Simulation summary

Compound; Symmetry; System; Functional; Remark; Result
Al3AgAs2Se2; No. 115; free carriers (electrons); HSE06+SOC; -; "largest ratio of power factor to scattering time at 300 K with a thermopower of at least 100 μV/K in magnitude 2.2 ×10¹⁰ W/(m K² s); largest ratio of power factor to scattering time at 600 K with a thermopower of at least 100 μV/K in magnitude 19 ×10¹⁰ W/(m K² s)"
antimony trisulfide (100) (Pnma) deposited on ZrCoBi(110) (F-43m); -; -; r2SCAN+rVV10 with HSE06 band edges; -; "valence-band edge of Sb2S3 above that of ZrCoBi -0.51 eV; conduction-band edge of Sb2S3 above that of ZrCoBi -0.02 eV"
Cd2Ge2As3P; No. 5; electron self-trapping; r2SCAN+rVV10; no self-trapped carrier was found; E_ST 0.00 eV
In2ZnLiBr5; No. 36; -; r2SCAN+rVV10; -; "average QTAIM atomic volume of Li 4.0 Å^3; average QTAIM atomic volume of Zn 13.5 Å^3; average QTAIM atomic volume of In 29.3 Å^3; average QTAIM atomic volume of Br 36.5 Å^3"